First-principles data

Task: estimate the DFT-PBE result for Fe₇Co₆Ni (No. 10) (remark: another spin order may be lower).
Answer: net magnetic moment per formula unit 30.80 μB